GFN1-xTB (tight binding) run on Pt finished: cell volume V = 69.14 Å³, number of atoms in the cell = 4
DFT-r2SCAN run on ThNiIn (P-62m) finished: cell volume V (9 atoms) = 192.8 Å³
PBE+D3 run on Na2Te3 (Cmce) (remark: doubtful: it relaxed to a cell whose proportions differ from the given one's by over 8%) finished: cell volume V = 619.3 Å³, number of formula units Z = 4, volume per atom = 30.97 Å³
r2SCAN+rVV10 run on elpasolite Cs2NaYBr6 (Fm-3m) finished: cell volume V (Z = 4) = 1409 Å³, volume per atom = 35.23 Å³
DFT-HSE06 run on Ba₂SrNP (P4/mmm, tetragonal) finished: conventional cell volume (5 atoms) = 146.6 Å³
DFT-r2SCAN run on MgPb₂SnTe₄ (P2/m, monoclinic) finished: conventional cell volume (8 atoms) = 257.0 Å³
DFT-r2SCAN run on NiCuAl (Cmcm, orthorhombic) finished: cell volume V = 140.2 Å³, number of formula units Z = 4
TM run on PtNi₃O₆ (R3, rhombohedral) finished: unit cell volume (hexagonal axes) = 292.8 Å³, number of atoms in the cell = 30